Task: estimate the PBE result for Cr2NiSe4 (space group No. 227) (remark: doubtful).
Answer: cell volume V (56 atoms) 1093 Å³ and volume per atom 19.52 Å³

Task: estimate the BEEF-vdW result for Hf2TeSe5 (space group No. 6).
Answer: volume of the conventional unit cell 212.2 Å³ and number of formula units Z 1

Task: estimate the r²SCAN result for Hg2TlCsSb2 (space group No. 164).
Answer: unit cell volume 218.4 Å³ and number of atoms in the cell 6

Q: What does revPBE+D3 give for hcp thallium?
A: The unit cell volume (2 atoms) is 58.84 Å³ and the volume per atom is 29.42 Å³.

Q: What does PET-OMAD-S (machine-learned potential) give for Ti2SiC MAX phase?
A: The unit cell volume (8 atoms) is 100.6 Å³.

Task: estimate the r²SCAN result for LaMgPtIn3 (space group Cmcm).
Answer: unit cell volume (Z = 4) 573.6 Å³

Q: What does r²SCAN give for BaEu2Cu6Al3 (space group C2/m)?
A: The unit cell volume (24 atoms) is 504.2 Å³.

Task: estimate the MACE-MPA-0 (machine-learned potential) result for InLiPt2 (space group No. 123).
Answer: conventional cell volume 63.90 Å³, number of atoms in the cell 4 and volume per atom 15.98 Å³

Q: What does r²SCAN give for NaAlPO4F (space group No. 15)?
A: The unit cell volume is 327.7 Å³ and the number of atoms in the cell is 32.

Task: estimate the PBE+U result for MnNi3Mg3O8 (space group No. 166).
Answer: volume of the conventional unit cell (hexagonal axes) 449.1 Å³, number of atoms in the cell 45 and volume per atom 9.980 Å³

Q: What does SevenNet-0 (machine-learned potential) give for PbFe3 (space group No. 194)?
A: The unit cell volume is 115.2 Å³ and the number of formula units Z is 2.

Q: What does r²SCAN give for SnSi7 (space group No. 8)?
A: The volume of the conventional unit cell is 347.7 Å³, the number of formula units Z is 2 and the volume per atom is 21.73 Å³.

Q: What does PBEsol give for PdPt2Fe6Mn (space group No. 99)?
A: The conventional cell volume (Z = 1) is 123.1 Å³.

Q: What does r²SCAN give for rorisite (CaFCl)?
A: The unit-cell volume is 102.8 Å³, the number of formula units Z is 2 and the volume per atom is 17.13 Å³.

Q: What does r2SCANh give for Mn23Ba11KBP24 (space group No. 8)?
A: The volume of the conventional unit cell is 2610 Å³ and the number of atoms in the cell is 120.

Task: estimate the MACE-MPA-0 (machine-learned potential) result for CdAg2Mg (space group No. 225).
Answer: unit cell volume 302.1 Å³ and number of formula units Z 4